Computed values

## Hf2Ta2Pd (I4/mmm)
r2SCAN results
conventional cell volume: 186.5 Å³
number of atoms in the cell: 10

## Cs₂ClI (R-3m)
LDA results
unit cell volume (hexagonal axes): 534.7 Å³
number of atoms in the cell: 12